Calculated properties

- PdAuIn₂ [P3̄m1, #164]: DFT (r2SCAN) elastic constant C11 98.7 GPa, elastic constant C12 96.1 GPa, elastic constant C13 71.4 GPa, elastic constant C33 193 GPa, elastic constant C44 31.8 GPa, elastic constant C14 2.1 GPa
- TbTl [Pm-3m]: DFT (r2SCAN) elastic constant C11 71.6 GPa, elastic constant C12 55.7 GPa, elastic constant C44 35.5 GPa
- La₂Pt₄In₅ [Fmmm, #69]: DFT (r2SCAN) elastic constant C11 158 GPa, elastic constant C12 74.7 GPa, elastic constant C13 85.8 GPa, elastic constant C22 114 GPa, elastic constant C23 101 GPa, elastic constant C33 168 GPa
- La₂SeS [R3̄m, #166]: r2SCAN+rVV10 elastic constant C11 131 GPa, elastic constant C12 45.5 GPa, elastic constant C13 64.2 GPa, elastic constant C33 112 GPa, elastic constant C44 64.8 GPa, elastic constant C14 30.8 GPa